First-principles data

cubic BaTiF6 (barium titanium fluoride) (space group Fm-3m) by LDA => lowest optical-branch frequency at the BZ center (negative for an imaginary mode) -45.72 1/cm
TaMo5 (space group P2/m), -2% uniaxial strain along [100] by r²SCAN => lowest optical-branch frequency at the BZ center (negative for an imaginary mode) 156.2 1/cm